At the PBEsol level, W7Ag (space group C2/m) shows a cell volume V (Z = 2) of 252.7 Å³.
According to r²SCAN, SnSiO4 (space group Pmmm) has a cell volume of 121.0 Å³ and a number of formula units Z of 2.
At the r²SCAN level, LiAl3CO3 (space group Cmc21) shows a unit cell volume (32 atoms) of 342.7 Å³.
At the BEEF-vdW level, AgBHg2S4 (space group Pmn21, no. 31) shows a volume of the conventional unit cell of 351.4 Å³ and a number of atoms in the cell of 16.